{"compound": "Eu4OCl6", "space_group": "P63mc", "method": "r2SCAN+rVV10", "single-crystal elastic constant C11 [GPa]": 71.4, "single-crystal elastic constant C12 [GPa]": 36.7, "single-crystal elastic constant C13 [GPa]": 29.7, "single-crystal elastic constant C33 [GPa]": 60.5, "single-crystal elastic constant C44 [GPa]": 14.9}
{"compound": "NaBa2CuO4", "space_group": "P4/mmm", "method": "r2SCAN meta-GGA", "ΔE(VB1–VB2) [eV]": 0.22}
{"compound": "Nb2CP", "space_group": "P63/mmc", "method": "r2SCAN meta-GGA", "plasma energy ħω_p [eV]": 5.1, "v_F,rms [×10⁶ m/s]": 0.64, "ħω_ln [meV]": 29, "Allen–Dynes root-mean-square phonon frequency ω_2 [meV]": 38, "λ⟨ω²⟩ [meV²]": 660, "phonon energy at 50% of the integrated e-ph coupling strength λ [meV]": 26}
{"compound": "Mg2AlGa3O8", "space_group": "Cm", "method": "HSE06 hybrid DFT", "average distance from Al to its 6 nearest neighbors [Å]": 1.932, "average distance from Ga to its 6 nearest neighbors [Å]": 1.992}
{"compound": "C3H9Al3NO14P3", "space_group": "Cc", "method": "r2SCAN+rVV10", "electric field gradient V_zz at N [×10²¹ V/m²]": -6.55, "η_Q(N)": 0.06, "N quadrupolar coupling constant C_Q (absolute value) [MHz]": 3.24, "highest ν_NQR(N) [MHz]": 2.48}
{"compound": "Ca2SeAt2", "space_group": "R-3m", "method": "r2SCAN+rVV10", "shortest Ca–Se bond length [Å]": 3.01, "shortest Ca–At bond length [Å]": 3.19}
{"compound": "Rb3CaGe2Cl9", "space_group": "P-3m1", "method": "r2SCAN+rVV10", "m_e* in the ab plane [mₑ]": 0.58, "electron effective mass m_e* along the c direction [mₑ]": 1.0}
{"compound": "Cu5AuGe", "space_group": "Cmmm", "method": "r2SCAN meta-GGA", "Drude plasma energy ħΩ_p [eV]": 6.37, "rms band velocity at the Fermi level [×10⁵ m/s]": 7.83, "electrical resistivity times electron MFP [×10⁻¹⁶ Ω m²]": 10.0, "smallest intraband plasma frequency [eV]": 5.77, "maximum Drude plasma frequency [eV]": 7.31, "resistivity × MFP along the best axis [×10⁻¹⁶ Ω m²]": 7.63}
{"compound": "Pr4N2Te3", "space_group": "Pnma", "method": "r2SCAN+rVV10 shifted to the HSE06 gap", "refractive index in the long-wavelength limit": 2.86, "electronic dielectric constant": 8.17, "real part of the complex refractive index at 589 nm": 3.35, "static electronic birefringence": 0.153, "589 nm birefringence": 0.493, "direct optical absorption onset E_onset at 1 μm⁻¹ [eV]": 1.89}
{"compound": "PbBiBS4", "space_group": "P21", "method": "r2SCAN+rVV10", "convex hull distance ΔE_hull [meV/atom]": 8, "cohesive energy E_c [eV/atom]": 4.02, "volumetric mass density [g cm⁻³]": 5.65, "formation enthalpy with spin-orbit coupling [eV/atom]": -0.478}
{"compound": "Ti4C3N", "space_group": "R-3m", "method": "r2SCAN meta-GGA", "rms displacement of Ti along c at 298 K [Å]": 0.050, "r.m.s. amplitude of thermal vibration of Ti transverse to the c-axis at T = 298 K [Å]": 0.052, "rms displacement of C along c at 298 K [Å]": 0.056, "r.m.s. amplitude of thermal vibration of C transverse to the c-axis at T = 298 K [Å]": 0.056, "rms displacement of N along c at 298 K [Å]": 0.057, "r.m.s. amplitude of thermal vibration of N transverse to the c-axis at T = 298 K [Å]": 0.059}
{"compound": "Hf2Nb3Ru", "space_group": "P6_3/mmc", "method": "r2SCAN meta-GGA", "shear elastic modulus [GPa]": 65.2, "Young's modulus of elasticity [GPa]": 174, "negative ratio of transverse to axial strain": 0.33, "volumetric mass density [g cm⁻³]": 10.8, "bulk modulus of elasticity [GPa]": 172, "universal anisotropy index A^U": 0.03}
{"compound": "ZnGa3ON3", "space_group": "P1", "system": "neutral vacancy on the N sublattice (V_N)", "method": "r2SCAN meta-GGA", "remark": "unsure", "ΔM_tot per vacancy [μ_B]": 0.00}
{"compound": "C4H12Br4FeAs", "space_group": "F-43m", "method": "DFT-LDA", "magnetization M [Bohr magnetons per atom]": 0.2}
{"compound": "orthorhombic copper niobate", "system": "Cu 2p core-level photoemission, reference: copper, in space group 225", "method": "r2SCAN meta-GGA", "remark": "Divalent Cu's line probably comes out about 2 eV too low, so even the shift's sign may be wrong", "initial-state BE shift [eV]": -0.80}
{"compound": "CdIn2SiAs4", "space_group": "I-42m", "system": "Co on Si's site", "method": "r2SCAN+rVV10, against HSE06's band edges", "donor energy level below the bottom of the conduction band [eV]": 0.71, "acceptor ionization energy ΔE_A from the valence band edge [eV]": 0.51, "distance of the deepest charge transition level from the closer band edge [eV]": 0.47}